Crystal, Symmetry, System, Method, Remark, Result
FeAl, Pm-3m, -1% uniaxial strain along [110], PBEsol+DMFT, -, electronic specific heat coefficient 11.322 mJ/(mol K²)
NiAuSn intermetallic, F-43m, -, PBEsol+DMFT, -, electronic specific heat coefficient 8.481 mJ/(mol K²)
In5Li5Ni3O15Zn2, Imm2, -, "harmonic phonons (r2SCAN, with PBEsol+U's Born charges)", -, "ω_upper/ω_lower of the lowest phonon gap (r2SCAN, 1 if none) 1; zero-point energy (r2SCAN) 57.9 meV per atom; harmonic vibrational entropy at 298 K from r2SCAN 609 J/(mol K); harmonic heat capacity at 298 K by r2SCAN 609 J/(mol K); harmonic ρc_v(298 K) from r2SCAN 3.31 MJ/(m³·K)"
Ti4VZn, C2/m, -, r²SCAN, -, ΔE_hull 17 meV per atom; cohesion energy 4.22 eV atom⁻¹; total density of states (TDOS) at EF 0.71 per eV per atom; bare linear specific-heat coefficient γb 10.08 mJ/(mol K²); volumetric mass density 5.22 g/cm3
C2NVW2, Amm2, on the lattice of NbW2C2N, PBEsol+DMFT, -, electronic specific heat coefficient 1.896 mJ/(mol K²)
YTi3N4, P63/mmc, on the lattice of YHf3N4, PBEsol+DMFT, -, electronic specific heat coefficient 11.704 mJ/(mol K²)
Y4Ru3Rh, Pmmm, -, r²SCAN, -, ΔE_hull 19 meV per atom; cohesion energy 5.55 eV atom⁻¹; total density of states (TDOS) at EF 0.56 per eV per atom; bare linear specific-heat coefficient γb 10.56 mJ/(mol K²); volumetric mass density 8.07 g/cm3
CaIrPdGa2 intermetallic, P4/nmm, -, r²SCAN, -, ΔE_hull 1 meV per atom; cohesion energy 4.53 eV atom⁻¹; total density of states (TDOS) at EF 0.36 per eV per atom; bare linear specific-heat coefficient γb 4.25 mJ/(mol K²); volumetric mass density 8.65 g/cm3; DFT+SOC formation energy -0.725 eV atom⁻¹
TiTaAu intermetallic, P4/nmm, -, r²SCAN, -, ΔE_hull 17 meV per atom; cohesion energy 5.66 eV atom⁻¹; total density of states (TDOS) at EF 0.85 per eV per atom; bare linear specific-heat coefficient γb 6.00 mJ/(mol K²); volumetric mass density 13.68 g/cm3; DFT+SOC formation energy -0.324 eV atom⁻¹
amorphous Si75Al25 oxynitride with 47% N, -, -, r2SCAN+rVV10, a learned potential made the glass, S_vib(300 K) 1.42 k_B per atom; energy of zero-point motion 105 meV per atom
TiIrCo4 intermetallic, F-43m, -, PBEsol+DMFT, -, electronic specific heat coefficient 95.34 mJ/(mol K²)
Ti4Mo5Al, P4/mmm, -, PBEsol+DMFT, -, electronic specific heat coefficient 34.56 mJ/(mol K²)
MgNiP, P4/nmm, -, PET-OMAD-S (machine-learned potential), -, entropy S at T = 298.15 K 80.91 J/(mol K)
VNiPd2 intermetallic, I4/mmm, -, r²SCAN, -, ΔE_hull 54 meV per atom; cohesion energy 4.59 eV atom⁻¹; total density of states (TDOS) at EF 0.80 per eV per atom; bare linear specific-heat coefficient γb 7.60 mJ/(mol K²); volumetric mass density 10.03 g/cm3
V2Fe intermetallic, I4/mmm, -, r²SCAN, -, ΔE_hull 2 meV per atom; cohesion energy 4.76 eV atom⁻¹; total density of states (TDOS) at EF 0.67 per eV per atom; bare linear specific-heat coefficient γb 4.74 mJ/(mol K²); volumetric mass density 6.81 g/cm3
TiNi14Al intermetallic, P4/mmm, -, r²SCAN, -, ΔE_hull 40 meV per atom; cohesion energy 4.78 eV atom⁻¹; total density of states (TDOS) at EF 1.08 per eV per atom; bare linear specific-heat coefficient γb 40.8 mJ/(mol K²); volumetric mass density 8.56 g/cm3